Calculated properties

| Compound | Symmetry | Theory | Electric field gradient (EFG) V$_{zz}$ at copper nuclei [×10²¹ V/m²] | Cu-site field-gradient asymmetry parameter | Absolute value of the nuclear quadrupole coupling constant of copper [MHz] | Highest Cu NQR frequency [MHz] | Electric field gradient (EFG) V$_{zz}$ at cobalt nuclei [×10²¹ V/m²] | Co-site field-gradient asymmetry parameter |
|---|---|---|---|---|---|---|---|---|
| Co1 Cu2 S4 Si1 | I$\bar{4}$2m | r²SCAN | -1.69 | 0.08 | 9.00 | 4.51 | 4.96 | 0.01 |